First-principles data

Task: estimate the r2SCAN meta-GGA result for ZrTiW (Imma, no. 74).
Answer: CIELAB lightness L* 81, CIELAB a* (+ red, − green) -2, b* -2 and chroma C* 3